Computed values

r²SCAN gives La2NiB10 (Pbam) an elastic stiffness C44 of 136 GPa, an elastic stiffness C55 of 138 GPa and an elastic stiffness C66 of 193 GPa.
r²SCAN gives Mg6RhIn (R-3m) an E_f of -0.18 eV/atom.
r2SCAN+U predicts that SrCrP2O7 (P21/c) (at 600 K) has an a-axis κph within one 100 nm crystallite of 1.2 W/mK, a phonon thermal conductivity in the b direction inside one 100 nm grain of 1.6 W/mK and a single-grain lattice thermal conductivity κl (c axis, 100 nm grain) of 1.5 W/mK.
r2SCAN+rVV10 gives monoclinic ZnSiO3(010) deposited on tetragonal CuAlS2(101) a work of separation W_sep of 1.02 J/m^2, a shortest nearest-neighbour distance across the interface of 1.73 Å and an interfacial dipole of -0.879 eV.
r2SCAN+rVV10 gives InGa3Te4 (P63mc) a modulus of rigidity of 16.0 GPa, a Young's modulus of elasticity of 39.5 GPa, a negative ratio of transverse to axial strain of 0.24, a calculated density of 5.47 g/cm^3, a K of 22.2 GPa and a universal elastic anisotropy (AU) of 1.8.
r2SCAN+SOC gives electrons in chalcopyrite lithium gallium ditelluride a thermoelectric power at 600 K and a carrier density of 1e+18 cm⁻³ of -680 μV/K, a thermoelectric power at 600 K and a carrier density of 1e+19 cm⁻³ of -482 μV/K, a thermoelectric power at 600 K and a carrier density of 1e+20 cm⁻³ of -290 μV/K and a thermoelectric power at 600 K and a carrier density of 1e+21 cm⁻³ of -128 μV/K.
r2SCAN with HSE06 band edges gives a H_i center in calcium indium oxide (CaIn2O4) (Fd-3m) a charge-state transition level (0/+) referenced to the VBM of 3.51 eV and a charge-state transition level (0/+) under the CBM of 0.05 eV.
r2SCAN+U predicts that high-pressure vanadyl diphosphate has an E_above_hull of 7 meV/atom and a calculated density of 3.43 g/cm^3.
r2SCAN+rVV10 gives PdC10N2H8Cl4 (P-1) a 2p orbital population per C atom (occupied states) of 2.6, a centroid of the occupied C 2p PDOS (E_VBM = 0) of -5.80 eV, a 3p orbital population per Cl atom (occupied states) of 5.3 and a centroid of the occupied Cl 3p PDOS (E_VBM = 0) of -3.04 eV.
GGA-PBEsol predicts that Li2Mg2AlGaO6 (C2) has a softest optical mode frequency at q = 0 (negative if unstable) of 188.0 1/cm, a mean electronic dielectric constant ε∞ of 3.485 and a direction-averaged n(0) of 1.867.
r2SCAN+rVV10 shifted to the HSE06 gap gives Ba6Si2HBr3 (C2/m) a long-wavelength limit of the optical refractive index n∞ of 3.06, an ε∞ of 9.38, a refractive index at 589 nm of 2.36, an optical anisotropy Δn in the long-wavelength limit of 0.288, a birefringence at 589 nm of 0.679 and a threshold energy for direct absorption of 1 per micrometer of 0.63 eV.
r²SCAN gives Ni3IrGa2 (P2/m) an on-site magnetic moment m_Ir of 0.18 Bohr magnetons.